Computed values

cubic Lu3InO6 in Ia-3
functional: r²SCAN
unit cell volume: 1098 Å³
number of atoms in the cell: 80